Calculated properties

We ran DFT-r2SCAN on SrGa2As2 [No. 10] and found that its shear modulus is 41 GPa and its Young's modulus is 99 GPa.
We ran r²SCAN+U on BaTi4O6 [No. 25] and found that its electron mass (along b) is 1.0 m_e, its electron mass (along c) is 1.7 m_e and its electron mass (along a) is 2.0 m_e.
We ran r²SCAN+SOC on TiVC [No. 109] and found that its density of states within about 0.4 eV of the Fermi level is 0.660 states/eV per atom.
When CsU(PO4)2 [C2/m] is calculated with r²SCAN+U, the net magnetic moment is 0.1 μB/atom.
We ran DFT-r2SCAN on Sc4C7 [P21/c] and found that its mean Bader charge (Sc) is 1.82 e and its mean Bader charge (C) is -1.04 e.
We ran r²SCAN+rVV10 and PBEsol+U on NiGa2S4 [No. 164] and found that its electronic permittivity is 6.84, its ionic permittivity is 2.41, its refractive index is 2.61, its birefringence is 0.223, its reflectance below the gap is 0.200 and its electronic polarisability is 21.4 Å³ per formula unit.
When Cu4Hg2SiGeS8 [No. 6] (+1% uniaxial strain along [100]) is calculated with CHGNet 0.3.0 (machine-learned potential), the lowest optical phonon at the zone centre (negative if imaginary) is 23.05 cm⁻¹.
When C4H5O4NS [No. 2] is calculated with r²SCAN+rVV10, the field gradient Vzz (N) is -8.71 ×10²¹ V/m², the field gradient's asymmetry (N) is 0.56, the quadrupole coupling size (N) is 4.30 MHz, the highest NQR line (N) is 3.83 MHz, the field gradient Vzz (S) is 6.83 ×10²¹ V/m² and the field gradient's asymmetry (S) is 1.
We ran DFT-r2SCAN on RbOH·H2O [No. 36] and found that its highest phonon frequency is 3705 cm-1, its mean phonon frequency is 943 cm-1, its Debye temperature of the mean phonon frequency is 1808 K, its widest phonon gap is 875 cm-1, its zero point energy is 175.3 meV/atom and its isochoric specific heat at 298 K is 0.676 J/(g K).
When MgHgSn2P4 [No. 82] is calculated with r²SCAN+rVV10, the density is 4.88 g/cm³, the energy above competing phases is 43 meV/atom and the cohesive energy is 3.16 eV/atom.
When ordered Sr3Sb1.5P0.5 [No. 14] is calculated with DFT-HSE06, the calculated least direct gap is 1.41 eV, the calculated band gap with spin-orbit coupling is 1.34 eV and the calculated least direct gap with spin-orbit coupling is 1.34 eV.
We ran HSE06+D3(BJ) on V2O5 [No. 2] (-2% uniaxial strain along [100]) and found that its calculated band gap is 3.5 eV. When unstrained V2O5 (Pmmn) is measured, the band gap is 2.2 eV.